Computed values

Task: estimate the r2SCAN+rVV10 with HSE06 band edges result for a substitutional Nb impurity at the Th site in TlCuThSe3 [Cmcm] (in the growth that favours it most).
Answer: defect formation enthalpy with the Fermi energy at midgap 1.02 eV

Task: estimate the r2SCAN+rVV10 with HSE06 band edges result for a substitutional P impurity at the As site in CaAs [P-62m] (site 2e at 0 0 0.29, in the growth that favours it most).
Answer: defect formation enthalpy with the Fermi energy at midgap 0.11 eV

Q: What does r2SCAN with HSE06 band edges give for a substitutional Ni impurity at the Mg site in chalcopyrite MgSiAs2 (in the growth that favours it most)?
A: The defect formation enthalpy with the Fermi energy at midgap is 1.31 eV.

Q: What does r2SCAN with HSE06 band edges give for interstitial Sc in Sc2(CN2)3 [R-3c] (in equilibrium with the phases into which the crystal would decompose) (remark: further charges may be stable)?
A: The defect formation enthalpy with the Fermi energy at midgap is 1.47 eV.

Task: estimate the r2SCAN+rVV10 with HSE06 band edges result for a substitutional Li impurity at the Zn site in ordered Cd0.25Zn0.75Te [P-43m] (in the growth that favours it most).
Answer: defect formation enthalpy with the Fermi energy at midgap -0.09 eV

Q: What does r2SCAN with HSE06 band edges give for a substitutional Li impurity at the Zn site in ZnSiAsP [Cc] (in the growth that favours it most)?
A: The defect formation enthalpy with the Fermi energy at midgap is 0.33 eV.

Q: What does r2SCAN+rVV10 with HSE06 band edges give for Se vacancy in Sr6SeS5 [C2/m] (in the growth that favours it most) (remark: further charges may be stable)?
A: The defect formation enthalpy with the Fermi energy at midgap is -0.71 eV.

Q: What does r2SCAN+rVV10 with HSE06 band edges give for a Te monovacancy in chalcopyrite LiAlTe2 (in the growth that favours it most)?
A: The defect formation enthalpy with the Fermi energy at midgap is 1.97 eV.